Calculated properties

Crystal & Method & Remark & Interfacial binding energy (Eb) [meV/Å²] & Interlayer distance [Å] & Interfacial dipole shift [eV] \\
\hline
In2Se3-tet on ZrNI & r2SCAN+rVV10 & - & 13.17 & 3.664 & 0.064 \\
BiOCl/WSeTe heterobilayer & r2SCAN+rVV10 & unreliable, as it has next to no gap & 14.0 & 3.59 & -0.0211 \\